{"compound": "Ti₃Fe₂Co", "space_group": "P-3m1", "method": "r2SCAN", "E_hull [meV atom⁻¹]": 4, "cohesive energy per atom [eV atom⁻¹]": 4.97, "total DOS at the Fermi energy [per eV per atom]": 0.40, "band-structure Sommerfeld coefficient γ_band [mJ/(mol K²)]": 5.64, "density [g cm⁻³]": 6.61}
{"compound": "Cs₂MgU₂Se₆", "space_group": "C2/m", "method": "r2SCAN+rVV10", "E_hull [meV atom⁻¹]": 18, "cohesive energy per atom [eV atom⁻¹]": 4.42, "total DOS at the Fermi energy [per eV per atom]": 0.23, "band-structure Sommerfeld coefficient γ_band [mJ/(mol K²)]": 5.9, "density [g cm⁻³]": 5.53, "ΔEf with SOC [eV atom⁻¹]": -1.556}
{"compound": "Ba₃IrIn₂", "space_group": "C2/c", "method": "r2SCAN", "E_hull [meV atom⁻¹]": 89, "cohesive energy per atom [eV atom⁻¹]": 3.41, "total DOS at the Fermi energy [per eV per atom]": 0.73, "band-structure Sommerfeld coefficient γ_band [mJ/(mol K²)]": 10.32, "density [g cm⁻³]": 6.13, "ΔEf with SOC [eV atom⁻¹]": -0.397}
{"compound": "Na₃Tl₅", "space_group": "I4/mmm", "method": "r2SCAN", "E_hull [meV atom⁻¹]": 29, "cohesive energy per atom [eV atom⁻¹]": 1.82, "total DOS at the Fermi energy [per eV per atom]": 0.45, "band-structure Sommerfeld coefficient γ_band [mJ/(mol K²)]": 8.48, "density [g cm⁻³]": 8.17, "ΔEf with SOC [eV atom⁻¹]": -0.151}